DFT results

| formula | space group | case | functional | phonon thermal conductivity in the a direction inside one 100 nm grain [W m⁻¹ K⁻¹] | lattice thermal conductivity along the b axis within a single 100 nm grain [W m⁻¹ K⁻¹] | grain-interior phonon thermal conductivity parallel to c at 100 nm grain size [W m⁻¹ K⁻¹] |
|---|---|---|---|---|---|---|
| CrSiTe3 | #148 | at 600 K | r²SCAN+rVV10 | 4.8 | 4.8 | 0.51 |